Ta3MoTc3 [Cmmm] by r²SCAN -> mass per unit volume 13.91 g/cm^3, decomposition energy (negative if stable) 27 meV/atom, cohesive energy Ec 7.37 eV/atom, Fermi-level density of states 0.26 per eV per atom
RbAuO2 [Pmmm] by r²SCAN -> mass per unit volume 7.46 g/cm^3, decomposition energy (negative if stable) 17 meV/atom, cohesive energy Ec 3.34 eV/atom [lab value: RbAuO2 (KCuO2 type, Cmcm): density 6.2 g/cm³ (X-ray diffraction)]
GaAlO3 [Pna2_1] by r²SCAN -> mass per unit volume 5.00 g/cm^3, decomposition energy (negative if stable) 27 meV/atom, cohesive energy Ec 5.66 eV/atom
NbV2 [Fd-3m] by r²SCAN -> mass per unit volume 7.151 g/cm^3, mean nearest-neighbor separation 2.664 angstrom, a-axis length 7.126 angstrom, mean Nb-site bond distance (CN = 16) 2.987 angstrom
Ge0.25As0.22Se0.53 glass by r2SCAN+rVV10 (remark: a learned potential made the glass) -> mass density ρm 4.403 g/cm^3, modulus of elasticity 18.938 GPa, mean coordination number 2.723, average bond length 2.415 angstrom, formation energy E_f -0.119 eV/atom
Ge0.1As0.1Sb0.35Se0.45 glass by r2SCAN+rVV10 (remark: a learned potential made the glass) -> mass density ρm 5.197 g/cm^3, modulus of elasticity 23.2 GPa, mean coordination number 2.72, average bond length 2.612 angstrom, formation energy E_f -0.0996 eV/atom
NiHf2GeTe5 [P-3m1] by r2SCAN+rVV10 -> mass per unit volume 7.74 g/cm^3, Fermi-level density of states 0.30 per eV per atom
Co2Si [Pnma] by r²SCAN -> mass per unit volume 7.74 g/cm^3, decomposition energy (negative if stable) 4 meV/atom, cohesive energy Ec 5.02 eV/atom, Fermi-level density of states 0.47 per eV per atom [lab value: density 7.42 g/cm³ (α (orthorhombic))]